MoSeCl3 (space group C2/c)
functional: r2SCAN+U+rVV10 shifted to the HSE06 gap
RI (long-wavelength limit): 2.28
optical permittivity ε_opt: 5.21
index of refraction at 589 nm: 2.43
long-wavelength birefringence: 0.087
birefringence Δn at 589 nm: 0.091
photon energy hν at the 1 per micron onset of direct absorption: 2.73 eV

Cs2Ca2BiAs (space group P4mm)
functional: r2SCAN shifted to the HSE06 gap+SOC
RI (long-wavelength limit): 2.55
optical permittivity ε_opt: 6.50
index of refraction at 589 nm: 3.21
long-wavelength birefringence: 0.026
birefringence Δn at 589 nm: 0.398
photon energy hν at the 1 per micron onset of direct absorption: 1.65 eV

BaCuIrO6 (space group C2)
functional: r2SCAN shifted to the HSE06 gap
RI (long-wavelength limit): 2.63
optical permittivity ε_opt: 6.93
index of refraction at 589 nm: 2.89
long-wavelength birefringence: 0.453
birefringence Δn at 589 nm: 0.594
photon energy hν at the 1 per micron onset of direct absorption: 1.78 eV

YPO4·2H2O (space group C2/c)
functional: r2SCAN+rVV10 shifted to the HSE06 gap
RI (long-wavelength limit): 1.63
optical permittivity ε_opt: 2.66
index of refraction at 589 nm: 1.64
long-wavelength birefringence: 0.029
birefringence Δn at 589 nm: 0.030
constringence: 76

YZnF5 (space group C2/c)
functional: r2SCAN shifted to the HSE06 gap
RI (long-wavelength limit): 1.45
optical permittivity ε_opt: 2.11
index of refraction at 589 nm: 1.46
long-wavelength birefringence: 0.016
birefringence Δn at 589 nm: 0.017
constringence: 96

SrTi4N6 (space group Cmcm)
functional: r2SCAN shifted to the HSE06 gap
RI (long-wavelength limit): 3.42
optical permittivity ε_opt: 11.7
index of refraction at 589 nm: 3.61
long-wavelength birefringence: 0.259
birefringence Δn at 589 nm: 0.402
photon energy hν at the 1 per micron onset of direct absorption: 1.42 eV

As2SeS2 (space group P21/c)
functional: r2SCAN+rVV10 shifted to the HSE06 gap
RI (long-wavelength limit): 2.92
optical permittivity ε_opt: 8.55
index of refraction at 589 nm: 3.29
long-wavelength birefringence: 0.406
birefringence Δn at 589 nm: 0.548
photon energy hν at the 1 per micron onset of direct absorption: 2.41 eV
experiment: As2SeS2 (amorphous): refractive index = 2.55 (at 1550 nm)

EuGdCuO4 (space group I4mm)
functional: r2SCAN shifted to the HSE06 gap
RI (long-wavelength limit): 2.27
optical permittivity ε_opt: 5.17
index of refraction at 589 nm: 2.41
long-wavelength birefringence: 0.377
birefringence Δn at 589 nm: 0.497
photon energy hν at the 1 per micron onset of direct absorption: 3.08 eV

Na3Cr3TiO8 (space group R-3m)
functional: r2SCAN+U shifted to the HSE06 gap
RI (long-wavelength limit): 1.97
optical permittivity ε_opt: 3.87
index of refraction at 589 nm: 2.01
long-wavelength birefringence: 0.195
birefringence Δn at 589 nm: 0.218
constringence: 29

GaCrSe3 (space group P21/m)
functional: r2SCAN+rVV10 shifted to the HSE06 gap
RI (long-wavelength limit): 2.90
optical permittivity ε_opt: 8.40
index of refraction at 589 nm: 3.51
long-wavelength birefringence: 0.259
birefringence Δn at 589 nm: 0.359
photon energy hν at the 1 per micron onset of direct absorption: 1.86 eV

Pb2SnAs2S6 (space group P-3)
functional: r2SCAN+rVV10 shifted to the HSE06 gap
RI (long-wavelength limit): 3.12
optical permittivity ε_opt: 9.71
index of refraction at 589 nm: 3.62
long-wavelength birefringence: 0.044
birefringence Δn at 589 nm: 0.411
photon energy hν at the 1 per micron onset of direct absorption: 1.77 eV

MgMn2(BO3)2 (space group R-3)
functional: r2SCAN+U shifted to the HSE06 gap
RI (long-wavelength limit): 1.77
optical permittivity ε_opt: 3.15
index of refraction at 589 nm: 1.80
long-wavelength birefringence: 0.083
birefringence Δn at 589 nm: 0.088
constringence: 51